DFT results

| Compound | Symmetry | Method | Field gradient Vzz (Sr) [×10²¹ V/m²] | Field gradient's asymmetry (Sr) | Quadrupole coupling size (Sr) [MHz] | Highest NQR line (Sr) [MHz] | Field gradient Vzz (Bi) [×10²¹ V/m²] | Field gradient's asymmetry (Bi) |
|---|---|---|---|---|---|---|---|---|
| RhBiSr3O6 | R-3c | r²SCAN | -4.56 | 0.57 | 33.7 | 5.46 | 3.40 | 0.00 |